Calculations on the TaO2(100)/MoSe2(0001) interface with r2SCAN+rVV10 with HSE06 band edges (remark: this method failed a lab check: a barrier's change between two metals on one substrate) yield a barrier height Φ_Bn of 0.31 eV and a barrier height Φ_Bp of 1.09 eV.
Calculations on HfZr5Ti2 (space group Immm) with r2SCAN yield an electronic density of states N(E_F) with SO coupling of 1.07 per eV per atom and a SOC-corrected cohesive energy of 5.34 eV atom⁻¹.
With HSE06, we obtain for a (100)-oriented Ba2Sr6Ca surface (space group C2/m) (12.6 Å film) a work function Φ of 2.45 eV.
Calculations on K3CuCl5 (space group Ibam) with r2SCAN+rVV10 yield a formation energy from the elements of -1.78 eV atom⁻¹.
Calculations on HfTi3N4 (space group Pm-3m) with r2SCAN yield a Drude plasma frequency of 7.6 eV, an rms electron speed at E_F of 0.74 ×10⁶ m/s, a DOS at E_F summed over both spin channels of 0.42 per eV per atom, an electron–phonon coupling constant λ of 0.87, a λ_tr of 1.20 and an energy below which phonons contribute 50% of the transport coupling constant λ_tr of 24 meV.
Calculations on CsKBrI (space group R3m) with PBEsol+D3 (remark: without LO-TO splitting) yield an ω_max(Γ) of 128 cm⁻¹.
Calculations on C on O's site in LaSb5O12 (space group R-3m) (site 18h at 0.12 0.88 0.13) with r2SCAN with HSE06 band edges yield a charge-state transition level (4+/2+) referenced to the VBM of 1.60 eV, a charge-state transition level (4+/2+) under the CBM of 3.10 eV, a charge-state transition level (2+/+) referenced to the VBM of 2.23 eV, a charge-state transition level (2+/+) under the CBM of 2.47 eV, a charge-state transition level (-/2-) referenced to the VBM of 3.57 eV and a charge-state transition level (-/2-) under the CBM of 1.13 eV.
Calculations on Co2Sc2Se5 (space group C2/m) with r2SCAN+rVV10 yield a volume of 20.8 Å³/atom.
With r2SCAN+rVV10, we obtain for the interface between Au(001) and Al-terminated LiAlO2(101) (remark: this method failed a lab check: a work of adhesion's change between two substrates) a W_sep of 0.95 J m-2, an adhesion work (no more than twice the surface energy of the metal) of 0.95 J m-2 and an equilibrium contact angle of 108 deg.
Calculations on Cl at the S position (ClS) in AgScP2S6 (space group P-31c) with r2SCAN+rVV10 with HSE06 band edges yield a charge-state transition level (+/0) referenced to the VBM of 1.48 eV, a charge-state transition level (+/0) under the CBM of 1.48 eV, a charge-state transition level (0/-) referenced to the VBM of 1.63 eV and a charge-state transition level (0/-) under the CBM of 1.33 eV.
With r2SCAN, we obtain for Sc3CSb (space group Cmcm) a DOS(E_F) of 0.66 per eV per atom.
With r2SCAN+rVV10, we obtain for C14H14B2N2O12Pt (space group P-1) an electron density-of-states effective mass of 6.5 mₑ, an effective density of states in the conduction band at room temperature of 4.1e+20 per cm³, an energy separation to the next conduction band of 0.01 eV, a hole effective mass m_p* of 1.8 mₑ, a m*_DOS,h of 5.0 mₑ and a hole effective density of states (Nv) at room temperature of 2.8e+20 per cm³.